Simulation summary

crystal	method	ideal work of separation (W_sep) [J m⁻²]	minimum atom–atom distance between film and substrate [Å]	interface dipole potential step ΔV [eV]
cubic CaF₂(110) deposited on hexagonal AlN(112̄0)	r2SCAN+rVV10	1.32	1.77	-2.21